monoclinic ZrTi3Pt4Si4 in #6 was studied in DFT-HSE06, where its density of states within about 0.4 eV of the Fermi energy equals 0.203 states/eV per atom.

orthorhombic HfNb2C3 in #71 was studied in DFT-r2SCAN, where its ΔE_f equals -0.80 eV per atom.

Within r2SCAN+rVV10, tetragonal BaSrIr2Si2 in #99 is found to have a real part of the dielectric function at 633 nm of 0.59 and an imaginary relative permittivity (2nk) at 633 nm of 10.

monoclinic Ni3Pt2Zn4 in #12 was studied in DFT-r2SCAN, where its unscreened free-electron (Drude) plasma energy equals 5.11 eV, its minimum unscreened plasma energy over polarizations equals 4.69 eV, its lowest plasmon frequency equals 15.03 eV, its plasmonic quality factor −ε_1/ε_2 at 633 nm equals 0.53, its α_s (opaque sample) equals 34 % and its T_lum (film thickness 10 nm) equals 28 %.

Cu5In in Cmmm was studied in DFT-r2SCAN, where its Cu 3d contribution to N(E_F) in states per eV per Cu atom equals 0.098, its In 5s contribution to N(E_F) in states per eV per In atom equals 0.11 and its In 5p contribution to N(E_F) in states per eV per In atom equals 0.47.

V6Ni7 in R-3m was studied in DFT-r2SCAN, where its V 3d orbital occupancy per atom equals 3.9, its barycentre of the filled part of the V 3d band referenced to the Fermi energy equals -1.91 eV, its Ni 3d orbital occupancy per atom equals 8.8 and its barycentre of the filled part of the Ni 3d band referenced to the Fermi energy equals -2.60 eV.

Within r2SCAN+rVV10, monoclinic MgHg3O4 in #5 is found to have a V/N of 14.3 A^3/atom.

Within DFT (LDA), rhombohedral ScSbSe3 in #160 is found to have an incompressibility of 44 GPa.